First-principles data

DFT (r2SCAN) predicts that Co2VSe3 (P63/mmc) has a volume of the conventional unit cell of 204.2 Å³ and a number of formula units Z of 2.

DFT-PBEsol predicts that Heusler MnFe2Al (Fm-3m) (remark: not the ground state) has a unit cell volume (Z = 4) of 175.7 Å³ and a volume per atom of 10.98 Å³.